First-principles data

DFT (r2SCAN) gives Ca$_{2}$Ni$_{12}$Si$_{7}$ (P-6) a number of 3d electrons per nickel atom in filled states of 8.9, a Ni 3d-band center vs. E$_{F}$ (occupied states) of -2.35 eV, a number of 3p electrons per silicon atom in filled states of 3.2 and a Si 3p-band center vs. E$_{F}$ (occupied states) of -4.06 eV.